{"formula": "K8Fe3S8", "sg": "C2", "xc": "r²SCAN", "largest atomic magnetic moment [μB]": 3.51, "saturation magnetization [T]": 0.09, "E(lowest non-FM order) − E(FM) [meV per magnetic atom]": -106.5}
{"formula": "Co₂La", "sg": "R3m, No. 160", "xc": "r²SCAN", "largest atomic magnetic moment [μB]": 1.66, "saturation magnetization [T]": 0.02, "absolute value of the spin polarization at E_F [%]": 43, "E(lowest non-FM order) − E(FM) [meV per magnetic atom]": -56}